{"formula": "BaCu3", "sg": "No. 166", "xc": "r2SCAN", "interband ε2 at 0.5 eV": 70, "interband ε2 at 0.75 eV": 57, "interband ε2 at 1 eV": 29, "interband ε2 at 1.25 eV": 17, "interband ε2 at 1.5 eV": 12, "interband ε2 at 2 eV": 8.7}
{"formula": "Fd-3m ZrW2(111) on R3m InSe(0001)", "xc": "r2SCAN+rVV10 with HSE06 band edges", "remark": "this method failed a lab check: a barrier's change between two metals on one substrate", "Schottky barrier Φn [eV]": 0.66, "Schottky barrier Φp [eV]": 0.47}